thortveitite (Sc2Si2O7) (space group C2/m)
functional: PET-OMat-S+D3(BJ) (machine-learned potential)
cell volume: 255.7 Å³
number of atoms in the cell: 22
volume per atom: 11.62 Å³

ScMnGa5 (space group P4/mmm)
functional: r2SCAN meta-GGA
cell volume V: 117.5 Å³
number of atoms in the cell: 7

C40 TaSi2
functional: optB88-vdW
cell volume V (Z = 3): 133.3 Å³

MgCdSe2 (space group P-4m2)
functional: HSEsol
unit-cell volume: 107.4 Å³
number of formula units Z: 1
volume per atom: 26.86 Å³

AgCuAlGaSe4 (space group Pm)
functional: PET-MAD-S 1.6 (machine-learned potential)
volume of the conventional unit cell: 185.6 Å³
number of formula units Z: 1
volume per atom: 23.20 Å³

TiNb2C3 (space group C2/m)
functional: r2SCAN meta-GGA
volume of the conventional unit cell: 261.6 Å³
number of atoms in the cell: 24
volume per atom: 10.90 Å³

MgScIrPb (space group F-43m)
functional: MS0
unit cell volume: 293.9 Å³
number of atoms in the cell: 16

Sc2InSi2 (space group P4/mbm)
functional: DFT (PBEsol)
cell volume (Z = 2): 182.2 Å³

Fe2Rh6AlGa3 (space group I4mm)
functional: DFT (PBEsol)
cell volume: 316.7 Å³
number of formula units Z: 2
volume per atom: 13.19 Å³

Ba3NiS5 (space group I4/mcm)
functional: r2SCAN meta-GGA
conventional cell volume (Z = 4): 959.8 Å³

K2HgPt2Te4 (space group C2/m)
functional: DFT (PBE)
conventional cell volume: 626.9 Å³
number of atoms in the cell: 18

AlTaO4 (space group P-4m2)
functional: DFT (PBE)
unit cell volume: 59.90 Å³
number of atoms in the cell: 6
volume per atom: 9.984 Å³

Pd9SnPb2 (space group P-3m1)
functional: AM05
volume of the conventional unit cell (12 atoms): 194.7 Å³
volume per atom: 16.23 Å³

CsCl-type YZn
functional: PET-OMAD-S (machine-learned potential)
conventional cell volume (2 atoms): 43.65 Å³
volume per atom: 21.83 Å³

Fe2RuPt9 (space group P4/mmm)
functional: r2SCAN meta-GGA
unit cell volume: 177.5 Å³
number of atoms in the cell: 12
volume per atom: 14.79 Å³

ScSeF (space group C2/m)
functional: SevenNet-l3i5+D3(BJ) (machine-learned potential)
conventional cell volume (Z = 4): 213.8 Å³

B2 ScPt
functional: BEEF-vdW
volume of the conventional unit cell (Z = 1): 36.42 Å³
volume per atom: 18.21 Å³

Cd3Bi2 (space group Pn-3m)
functional: DFT (PBEsol)
unit cell volume (10 atoms): 327.1 Å³

Sr4MnO5 (space group Pmmm)
functional: DFT (PBE)
unit cell volume (Z = 2): 319.4 Å³

HgCd3Se2Te2 (space group Amm2)
functional: DFT (PBEsol)
unit cell volume: 499.4 Å³
number of formula units Z: 2

Li2KICl2 (space group I-42m)
functional: PET-MAD-S 1.6 (machine-learned potential)
conventional cell volume (Z = 4): 638.3 Å³

ScTaC2 (space group C2/m)
functional: r2SCAN meta-GGA
volume of the unit cell (16 atoms): 186.1 Å³

PtCdAg2 (space group P4mm)
functional: r2SCAN+SOC
unit-cell volume (Z = 1): 68.82 Å³

TiMoRuCo (space group Pmmm)
functional: DFT (PBEsol)
unit cell volume: 53.92 Å³
number of atoms in the cell: 4
volume per atom: 13.48 Å³

MnPt6Si (space group P4/mmm)
functional: DFT (PBEsol)
remark: not the ground state
cell volume (Z = 1): 115.7 Å³

NaLuTe2 (space group Fd-3m)
functional: r2SCAN meta-GGA
unit cell volume: 1945 Å³
number of atoms in the cell: 64

TaW2Fe9 (space group R-3m)
functional: DFT (PBE)
unit cell volume (hexagonal axes): 429.8 Å³
number of formula units Z: 3

Ca3InN (space group Pm-3m)
functional: r2SCAN+D3(BJ)
cell volume (5 atoms): 117.9 Å³
volume per atom: 23.58 Å³

CdPb2HgSTe3 (space group Pm)
functional: rSCAN
volume of the unit cell (8 atoms): 296.7 Å³

Ca3Sc4O9 (space group C2/m)
functional: r2SCAN meta-GGA
conventional cell volume (Z = 2): 388.5 Å³
volume per atom: 12.14 Å³

HgZn4S2Te3 (space group R3m)
functional: DFT (PBEsol)
cell volume V (hexagonal axes, 30 atoms): 765.8 Å³

Pd6GeSi2 (space group P-62m)
functional: SevenNet-0 (machine-learned potential)
volume of the conventional unit cell: 134.6 Å³
number of atoms in the cell: 9